Computed values

Formula	Symmetry	Theory	Remark	Result
PtSr4O6	R-3c, rhombohedral	DFT (r2SCAN)	-	weighted surface energy of the Wulff shape 1.08 J m⁻²; area fraction of the dominant facet family in the Wulff shape 53 %; flatness of the equilibrium crystal habit 1; crystal elongation from the Wulff construction 1.51; ECS sphericity 0.92; ΔEf (5 nm particle) -2.358 eV/atom
TcNbBaO7	R-3, rhombohedral	DFT (r2SCAN)	-	weighted surface energy of the Wulff shape 0.27 J m⁻²; area fraction of the dominant facet family in the Wulff shape 51 %; flatness of the equilibrium crystal habit 1.84; crystal elongation from the Wulff construction 1; ECS sphericity 0.83; ΔEf (5 nm particle) -2.421 eV/atom
Zr3O	R32	DFT (r2SCAN)	-	weighted surface energy of the Wulff shape 1.86 J m⁻²; flatness of the equilibrium crystal habit 1; crystal elongation from the Wulff construction 1.05; ECS sphericity 0.95; ΔEf (5 nm particle) -1.256 eV/atom
C16 FeZr2	-	DFT-PBEsol	with most of the surface rearranged	weighted surface energy of the Wulff shape 1.97 J m⁻²; area fraction of the dominant facet family in the Wulff shape 45.7 %; flatness of the equilibrium crystal habit 1; crystal elongation from the Wulff construction 1.13; ECS sphericity 0.97; ΔEf (5 nm particle) 0.108 eV/atom